Simulation summary

MoPd<sub>4</sub> [No. 87] by r²SCAN → calculated energy gap 0.00 eV
nickel arsenide sulfide (NiAsS) [No. 29] by HSE12s → calculated energy gap 0.00 eV
Fe<sub>4</sub>SnSb<sub>12</sub> [No. 204] by r²SCAN → calculated energy gap 0.00 eV
ThP2N4 [C2] by HSE06 → calculated energy gap 3.01 eV
Cu<sub>2</sub>In<sub>3</sub>Bi<sub>2</sub> [No. 12], in the unit cell of Cu<sub>2</sub>In<sub>3</sub>Sn<sub>2</sub> by HSE12 → calculated energy gap 0.00 eV
TaCoPd<sub>6</sub> [No. 187], in the unit cell of TaNbPd<sub>6</sub> by HSEsol → calculated energy gap 0.00 eV
GaB2N2Sb [P3m1] by HSE06 → calculated energy gap 0.00 eV
KLi<sub>2</sub>As [No. 59] by HSE06 → calculated energy gap 1.36 eV